Calculated properties

crystal & space group & theory & remark & result \\
\hline
Ta3Mo4 & R-3m & GGA-PBEsol & - & unit cell volume (hexagonal axes) 340.1 Å³; number of atoms in the cell 21; volume per atom 16.20 Å³ \\
K2P3 & Fmmm & r2SCAN+rVV10 & - & unit cell volume (Z = 8) 1119 Å³; volume per atom 27.97 Å³ \\
Bi7SbS12 & Pm & PET-OMAD-S+D3(BJ) (machine-learned potential) & - & unit cell volume 456.2 Å³; number of atoms in the cell 20 \\
InGa4N5 & I-4 & r²SCAN & - & unit cell volume 247.4 Å³; number of formula units Z 2; volume per atom 12.37 Å³ \\
Sc2Fe2CSn2 & C2/m & r²SCAN & - & unit cell volume (Z = 2) 240.8 Å³ \\
Cs2Rb2TeHI & Imm2 & r²SCAN & - & unit cell volume 626.3 Å³; number of formula units Z 2 \\
LaCoAl6 & P4/mmm & HSE & - & unit-cell volume 147.5 Å³; number of formula units Z 1; volume per atom 18.44 Å³ \\
MgZn3Te3Se & Amm2 & optB88-vdW & - & conventional cell volume 463.6 Å³; number of atoms in the cell 16 \\
Zr3AsN & Cmcm & r²SCAN & - & unit cell volume (Z = 4) 334.0 Å³ \\
Ba2TiMnO6 & Fm-3m & r²SCAN & not the ground state & cell volume (40 atoms) 490.7 Å³ \\
TiInSi & Cmcm & r²SCAN & - & unit cell volume 209.2 Å³; number of atoms in the cell 12 \\
Ca2SnO4 & Pbam & PBE0 & - & cell volume (Z = 2) 182.0 Å³ \\
Hf4NO & P2_1/c & r²SCAN & - & cell volume (12 atoms) 183.2 Å³ \\
V5Ni2Ru & P-4m2 & r²SCAN & - & volume of the conventional unit cell (Z = 1) 100.1 Å³ \\
Sc2S3 & P2_1/m & r2SCAN+rVV10 & - & cell volume V (Z = 4) 428.6 Å³; volume per atom 21.43 Å³ \\
HfOsSi & P-62m & r²SCAN & - & conventional cell volume 140.4 Å³; number of formula units Z 3 \\
NaLu2HF6 & C2/m & HSE & - & cell volume V (Z = 8) 1017 Å³ \\
FeNb5O14 & P-1 & HSE & - & cell volume V 1065 Å³; number of formula units Z 4 \\
GeSi3O8 & C2 & SevenNet-l3i5 (machine-learned potential) & - & unit cell volume 370.3 Å³; number of atoms in the cell 24 \\
Y2O2S & Immm & r²SCAN & - & volume of the unit cell (Z = 2) 193.5 Å³; volume per atom 19.35 Å³ \\
Cs2Sb2Al2O7 & P-3m1 & r²SCAN & - & unit-cell volume 254.3 Å³; number of formula units Z 1 \\
LiTi3O4 & Cmmm & r²SCAN & - & unit-cell volume (Z = 2) 145.4 Å³ \\
Gd3LuV4O16 & C222 & r²SCAN & - & conventional cell volume (Z = 2) 647.5 Å³ \\
La3Pd6Zn2Al & P-3m1 & PET-OMAD-S (machine-learned potential) & - & unit-cell volume 241.2 Å³; number of formula units Z 1 \\
MoAs2O6 & Aea2 & r2SCAN+rVV10 & - & volume of the unit cell 504.4 Å³; number of formula units Z 4; volume per atom 14.01 Å³ \\
Hf2ZrTi2N5 & Imm2 & MACE-MPA-0 (machine-learned potential) & - & volume of the conventional unit cell 221.4 Å³; number of formula units Z 2; volume per atom 11.07 Å³ \\
HfNb & Cmmm & PET-OMat-S (machine-learned potential) & - & conventional cell volume (4 atoms) 80.08 Å³; volume per atom 20.02 Å³ \\
CClN & R3m & HSE06+D3 & - & unit cell volume (hexagonal axes, Z = 3) 191.8 Å³ \\
Pb2SeTe & R-3m & r²SCAN & - & volume of the conventional unit cell (hexagonal axes) 769.7 Å³; number of formula units Z 6 \\
beta-NbPt3 & - & PET-OMat-S (machine-learned potential) & - & volume of the conventional unit cell (16 atoms) 255.4 Å³ \\
Hg2AsCl & P3m1 & GGA-PBEsol & - & volume of the conventional unit cell 119.4 Å³; number of atoms in the cell 4 \\
SrAlSi & P-6m2 & PET-OMat-S (machine-learned potential) & - & cell volume V (Z = 1) 74.77 Å³; volume per atom 24.92 Å³ \\